First-principles data

r2SCAN+U gives Li7Cr2O6F3 (C2/m) a total magnetization per formula unit of 0.00 μ_B. PBEsol+SOC predicts that Cs$_3$CuF$_6$ (No. 2) (remark: another spin order may be lower) has a total magnetization per formula unit of 2.00 μ_B.